Q: What does DFT (r2SCAN) give for the Co-Ni-Pd-Cu compound CoNi2Pd2Cu3 [P4mm] (remark: another spin order may be lower)?
A: The total magnetic moment is 3.52 μB/formula unit.